First-principles data

Ir2SrBaSi2 [P4mm]; r2SCAN+rVV10; energy above the convex hull: 0.0 meV/atom; crystal binding energy relative to isolated atoms: 5.64 eV atom⁻¹; N(E_F): 0.48 per eV per atom; unrenormalized Sommerfeld coefficient γ_0: 6.78 mJ/(mol K²); density ρ: 7.11 g/cm³; DFT+SOC formation energy: -0.787 eV atom⁻¹
CuYF5 [C2/c]; r2SCAN; phonon entropy at 50 K: 16.1 J/(mol K); phonon entropy at 100 K: 54.6 J/(mol K); phonon entropy at 200 K: 127.4 J/(mol K); phonon entropy at 298 K: 183.4 J/(mol K); phonon entropy at 600 K: 295.4 J/(mol K); phonon entropy at 1000 K: 382.9 J/(mol K)
Zr2SbS [R3m]; r2SCAN; energy above the convex hull: 114 meV/atom; crystal binding energy relative to isolated atoms: 5.44 eV atom⁻¹; N(E_F): 0.59 per eV per atom; unrenormalized Sommerfeld coefficient γ_0: 5.56 mJ/(mol K²); density ρ: 6.68 g/cm³; DFT+SOC formation energy: -1.224 eV atom⁻¹
AuCu3-type Tl3Tm; r2SCAN; phonon entropy at 50 K: 58.8 J/(mol K); phonon entropy at 100 K: 117.6 J/(mol K); phonon entropy at 200 K: 184.0 J/(mol K); phonon entropy at 298 K: 223.2 J/(mol K); phonon entropy at 600 K: 292.8 J/(mol K); phonon entropy at 1000 K: 343.6 J/(mol K)
RuFe2Mn [I4/mmm]; r2SCAN; energy above the convex hull: 107 meV/atom; crystal binding energy relative to isolated atoms: 4.67 eV atom⁻¹; N(E_F): 0.84 per eV per atom; unrenormalized Sommerfeld coefficient γ_0: 7.96 mJ/(mol K²); density ρ: 8.69 g/cm³
YLaTe3 [Cmcm]; r2SCAN, harmonic, at constant volume; harmonic heat capacity C_V at 298 K (r2SCAN): 122.0 J/(mol K)
Pt6RhCo2Sc3 [C2/m]; PBEsol+DMFT; electronic specific heat coefficient C_el/T: 104.16 mJ/(mol K²)
GaB2NP2 [P3m1]; PBEsol; minimum optical phonon frequency ω_min at the Γ point (imaginary modes negative): 141.5 cm⁻¹; orientation-averaged linear thermal expansion coefficient α_L(300 K): 3.373 ppm/K; CTE perpendicular to c at 300 K: 3.479 ppm/K; linear expansion coefficient α_∥c at 300 K: 3.161 ppm/K; average Grüneisen parameter at 300 K: 0.748; heat capacity at 300 K under constant pressure: 95.46 J/(mol K)
Al8RhIr2, slab cut parallel to the (001) plane, about 11 Å thick (on the ordered crystal's own axes), with Pt for the outermost Al; PBEsol+DMFT; electronic specific heat coefficient C_el/T: 16.31 mJ/(mol K²)
ZnRu6Ti5 [Immm]; r2SCAN; energy above the convex hull: 0.0 meV/atom; crystal binding energy relative to isolated atoms: 5.94 eV atom⁻¹; N(E_F): 0.49 per eV per atom; unrenormalized Sommerfeld coefficient γ_0: 14.0 mJ/(mol K²); density ρ: 8.88 g/cm³
alpha-MoO3 [Pnma]; r2SCAN+U+rVV10, harmonic; first phononic bandgap edge ratio f_upper/f_lower from r2SCAN+U (1 when there is no gap): 1.02; r2SCAN+U ZPE: 76.9 meV/atom; vibrational contribution to the entropy at T = 298 K from r2SCAN with a Hubbard U correction: 74.4 J/(mol K) [measured: standard entropy = 77.82 J/(mol K) (298 K)]
Ag3MgLa4 [Pmmm]; r2SCAN; energy above the convex hull: 21 meV/atom; crystal binding energy relative to isolated atoms: 3.47 eV atom⁻¹; N(E_F): 0.84 per eV per atom; unrenormalized Sommerfeld coefficient γ_0: 15.92 mJ/(mol K²); density ρ: 6.56 g/cm³
Sc3ZrCo4 [P4/mmm]; r2SCAN; energy above the convex hull: 0.0 meV/atom; crystal binding energy relative to isolated atoms: 4.91 eV atom⁻¹; N(E_F): 0.37 per eV per atom; unrenormalized Sommerfeld coefficient γ_0: 7.04 mJ/(mol K²); density ρ: 6.09 g/cm³
a-Si0.89Al0.11O0.669N0.851; r2SCAN+rVV10 (remark: a learned potential made the glass); vibrational contribution to the entropy at 300 K: 1.36 k_B per atom; zero-point vibrational energy: 108 meV/atom
Rh7Er4Ge6 [Im-3m]; r2SCAN; energy above the convex hull: 0.0 meV/atom; N(E_F): 0.48 per eV per atom; unrenormalized Sommerfeld coefficient γ_0: 19.4 mJ/(mol K²); density ρ: 10.61 g/cm³
WMn2Ga [P4/mmm]; PBEsol+DMFT; electronic specific heat coefficient C_el/T: 13.756 mJ/(mol K²)
NiMnSrGe2 [I-4m2]; r2SCAN; energy above the convex hull: 39 meV/atom; crystal binding energy relative to isolated atoms: 3.97 eV atom⁻¹; N(E_F): 0.44 per eV per atom; unrenormalized Sommerfeld coefficient γ_0: 5.15 mJ/(mol K²); density ρ: 6.13 g/cm³
AlPd5Se [P4/mmm]; r2SCAN; energy above the convex hull: 14 meV/atom; crystal binding energy relative to isolated atoms: 4.29 eV atom⁻¹; N(E_F): 0.52 per eV per atom; unrenormalized Sommerfeld coefficient γ_0: 8.54 mJ/(mol K²); density ρ: 9.61 g/cm³
Ni3ScSi2 [C2/m]; r2SCAN; energy above the convex hull: 7 meV/atom; crystal binding energy relative to isolated atoms: 5.31 eV atom⁻¹; N(E_F): 0.50 per eV per atom; unrenormalized Sommerfeld coefficient γ_0: 7.14 mJ/(mol K²); density ρ: 5.90 g/cm³
Rb2Zn(H2P2O7)2·2H2O [P-1]; r2SCAN; phonon entropy at 50 K: 65 J/(mol K); phonon entropy at 100 K: 174 J/(mol K); phonon entropy at 200 K: 360 J/(mol K); phonon entropy at 298 K: 512 J/(mol K); phonon entropy at 600 K: 868 J/(mol K); phonon entropy at 1000 K: 1190 J/(mol K)
Li2PtF6 (lithium hexafluoroplatinate(IV)) [P42/mnm]; r2SCAN; phonon entropy at 50 K: 14.4 J/(mol K); phonon entropy at 100 K: 48.6 J/(mol K); phonon entropy at 200 K: 126.0 J/(mol K); phonon entropy at 298 K: 191.7 J/(mol K); phonon entropy at 600 K: 330.3 J/(mol K); phonon entropy at 1000 K: 440.1 J/(mol K)
La2PtAl6Ge4 [R-3m]; r2SCAN; energy above the convex hull: 0.0 meV/atom; crystal binding energy relative to isolated atoms: 4.58 eV atom⁻¹; N(E_F): 0.23 per eV per atom; unrenormalized Sommerfeld coefficient γ_0: 7.0 mJ/(mol K²); density ρ: 5.57 g/cm³; DFT+SOC formation energy: -0.688 eV atom⁻¹
Fe3Zr2Ge [P63/mmc]; r2SCAN; heat capacity at constant volume (50 K): 25.8 J/(mol K); heat capacity at constant volume (100 K): 83.4 J/(mol K); heat capacity at constant volume (200 K): 127.2 J/(mol K); heat capacity at constant volume (298 K): 138.6 J/(mol K); heat capacity at constant volume (600 K): 147.0 J/(mol K); heat capacity at constant volume (1000 K): 148.8 J/(mol K)
In3Ag10 [P63/m]; r2SCAN; energy above the convex hull: 0.0 meV/atom; crystal binding energy relative to isolated atoms: 2.81 eV atom⁻¹; N(E_F): 0.29 per eV per atom; unrenormalized Sommerfeld coefficient γ_0: 9.0 mJ/(mol K²); density ρ: 9.97 g/cm³
ScAlN2 [P4/nmm]; r2SCAN; S_298.15: 58.04 J/(mol K)
Nb3WMo8 [Immm]; r2SCAN; energy above the convex hull: 0.0 meV/atom; crystal binding energy relative to isolated atoms: 6.12 eV atom⁻¹; N(E_F): 0.50 per eV per atom; unrenormalized Sommerfeld coefficient γ_0: 14.2 mJ/(mol K²); density ρ: 10.52 g/cm³; DFT+SOC formation energy: -0.093 eV atom⁻¹
Sr2SbI [R-3m]; PET-OMAD-S (machine-learned potential); minimum optical phonon frequency ω_min at the Γ point (imaginary modes negative): 51.33 cm⁻¹; orientation-averaged linear thermal expansion coefficient α_L(300 K): 34.10 ppm/K; CTE perpendicular to c at 300 K: 26.62 ppm/K; linear expansion coefficient α_∥c at 300 K: 49.05 ppm/K; average Grüneisen parameter at 300 K: 1.991; heat capacity at 300 K under constant pressure: 104.12 J/(mol K)
In5Sb [Amm2]; r2SCAN; crystal binding energy relative to isolated atoms: 2.42 eV atom⁻¹; N(E_F): 0.37 per eV per atom; unrenormalized Sommerfeld coefficient γ_0: 5.22 mJ/(mol K²); density ρ: 7.02 g/cm³; DFT+SOC formation energy: 0.000 eV atom⁻¹
CuNiYGe2 [I-4m2]; r2SCAN; energy above the convex hull: 5 meV/atom; crystal binding energy relative to isolated atoms: 4.71 eV atom⁻¹; N(E_F): 0.36 per eV per atom; unrenormalized Sommerfeld coefficient γ_0: 4.30 mJ/(mol K²); density ρ: 7.28 g/cm³
V2GeC [P63/mmc]; r2SCAN with the coupling to phonons; r2SCAN electronic specific heat coefficient γ, including any spin-orbit correction: 9.50 mJ/(mol K²) [measured: Sommerfeld coefficient = 19 mJ/(mol K²) (MAX phase, low-temperature heat capacity)]
Sn2ZnCuAs4 [I-4]; r2SCAN+rVV10; energy above the convex hull: 33 meV/atom; crystal binding energy relative to isolated atoms: 3.25 eV atom⁻¹; N(E_F): 0.33 per eV per atom; unrenormalized Sommerfeld coefficient γ_0: 6.24 mJ/(mol K²); density ρ: 5.71 g/cm³; DFT+SOC formation energy: -0.126 eV atom⁻¹
Ta2Mn3S8 [Pbam]; r2SCAN; energy above the convex hull: 67 meV/atom; crystal binding energy relative to isolated atoms: 4.81 eV atom⁻¹; N(E_F): 0.21 per eV per atom; unrenormalized Sommerfeld coefficient γ_0: 6.4 mJ/(mol K²); density ρ: 4.92 g/cm³; DFT+SOC formation energy: -1.016 eV atom⁻¹